First-principles data

1. Ca4Mn3O10 [Pbca]: r2SCAN+U shifted to the HSE06 gap theoretical onset above band gap 0.13 eV, onset of direct absorption at 10 per μm 2.95 eV, direct absorption at 589 nm 0.00 per μm, efficiency of an ideal solar cell 0.5 μm thick by direct absorption 8.4 %
2. Hg2SeTe [I-42d]: r²SCAN lowest optical phonon at the zone centre (negative if imaginary) 13.99 cm⁻¹
3. SrS2 (112) on a BaZrO3 (110) substrate: r2SCAN+rVV10 with HSE06 band edges valence offset (film less substrate) 3.04 eV, conduction offset (film less substrate) 0.73 eV
4. TiNi2Sn [Fm-3m]: optB88-vdW density of states within about 0.2 eV of the Fermi level 0.677 states/eV per atom, mean Fermi velocity 3.125 10⁵ m/s
5. amorphous Ta0.59Sc0.23Ti0.13La0.05O2.155: r2SCAN+rVV10 (remark: a learned potential made the glass; this method failed its lab check; its conductivities tend to be low) Allen-Feldman thermal conductivity (600 K) 0.928 W/(m K)
6. TaFe2Pd8 [C2/m]: r²SCAN field gradient Vzz (Ta) -3.41 ×10²¹ V/m², field gradient's asymmetry (Ta) 0.27, quadrupole coupling size (Ta) 262 MHz, highest NQR line (Ta) 55.6 MHz, field gradient Vzz (Fe) 0.83 ×10²¹ V/m², field gradient's asymmetry (Fe) 0.87
7. RbU3O9 [Cmmm]: r2SCAN+U mean Bader basin volume (Rb) 32.5 Å³, mean Bader basin volume (U) 14.8 Å³, mean Bader basin volume (O) 17.4 Å³
8. Mg3In2Se6 [R3], temperature: 300 K: r2SCAN+rVV10 lattice thermal conductivity within one 100 nm grain (a) 1.8 W/(m K), lattice thermal conductivity within one 100 nm grain (b) 1.8 W/(m K), lattice thermal conductivity within one 100 nm grain (c) 2.0 W/(m K)
9. Ba2CaCeGd2Cu2Ti2O14 [P4mm]: r2SCAN+U net magnetic moment 0.00 μB/atom
10. AlB2-type TaB2, +1.2% uniaxial strain parallel to [11-20]: PET-MAD-S 1.6 (machine-learned potential) energy relative to the unstrained cell 1.684 meV/atom, uniaxial stress, positive in tension 4.983 GPa
11. In3Sn [Pm-3m]: r²SCAN lattice constant a 4.739 Å, density 7.228 g/cm³, mean distance to the nearest neighbour 3.351 Å, shortest distance between two atoms 3.351 Å
12. Sc12Co5Bi [Immm]: r²SCAN field gradient Vzz (Bi) -9.47 ×10²¹ V/m², field gradient's asymmetry (Bi) 0.83, quadrupole coupling size (Bi) 96.6 MHz, highest NQR line (Bi) 15.2 MHz
13. Ca4Te3S [P4/mmm]: r2SCAN+rVV10 formation energy -2.00 eV/atom
14. CsFeScF6 [C2]: r2SCAN+U field gradient Vzz (Cs) -7.27 ×10²¹ V/m², field gradient's asymmetry (Cs) 0.18, quadrupole coupling size (Cs) 0.603 MHz, highest NQR line (Cs) 0.129 MHz, field gradient Vzz (Fe) 19.8 ×10²¹ V/m², field gradient's asymmetry (Fe) 0.13
15. Mg2NiGaO6 [R3]: GGA-PBEsol formation energy -1.69 eV/atom
16. InAl3Sb4 [P-43m], cobalt-on-indium substitution (Co_In), optimal growth conditions for forming the defect: r2SCAN+rVV10 with HSE06 band edges formation energy with Fermi level at valence band top (charge +2) 3.10 eV, formation energy with Fermi level at valence band top (charge +1) 2.64 eV, formation energy with Fermi level at valence band top (charge 0) 2.28 eV, formation energy with Fermi level at valence band top (charge -1) 2.36 eV, formation energy with Fermi level at valence band top (charge -2) 3.78 eV